{"compound": "tetragonal Cu2NbGe", "space_group": "P4/mmm", "method": "DFT (r2SCAN)", "cell volume [Å³]": 56.20, "number of formula units Z": 1, "volume per atom [Å³]": 14.05}
{"compound": "monoclinic GaAl3S6", "space_group": "Cm", "method": "DFT (LDA)", "cell volume [Å³]": 362.8, "number of formula units Z": 2}
{"compound": "monoclinic Hf4Ni2Al5", "space_group": "P2/m", "method": "DFT (r2SCAN)", "cell volume (11 atoms) [Å³]": 190.1}
{"compound": "tetragonal CsMnF4", "space_group": "P4/mbm", "method": "DFT (r2SCAN)", "cell volume [Å³]": 203.0, "number of atoms in the cell": 12, "volume per atom [Å³]": 16.92}
{"compound": "La4As3", "space_group": "I-43d", "method": "r2SCAN+rVV10", "cell volume [Å³]": 773.6, "number of formula units Z": 4}
{"compound": "tetragonal LuAg2", "space_group": "I4/mmm", "method": "hybrid DFT (HSE06)", "cell volume (6 atoms) [Å³]": 124.0}
{"compound": "orthorhombic GaAlPSb", "space_group": "Pmm2", "method": "DFT-PBE", "cell volume [Å³]": 100.8, "number of formula units Z": 1}
{"compound": "monoclinic Cu2GaSe2S", "space_group": "Cc", "method": "DFT (r2SCAN)", "cell volume [Å³]": 484.6, "number of formula units Z": 4}